Simulation summary

Within r2SCAN+rVV10, La4I9Br3 in P1 is found to have a total magnetic moment of 0.00 μB/formula unit.
intermetallic GdPtPb in P-62m was studied in r2SCAN meta-GGA (remark: the magnetic order is undecided), where its net magnetic moment per formula unit equals 0.00 μB.
Within r2SCAN+U, NiMnO3H in Cmc21 is found to have a total spin moment per formula unit of 0.00 μB.
Within revTPSS, intermetallic Ni3Fe in R-3m is found to have a total magnetic moment per formula unit of 4.52 μB.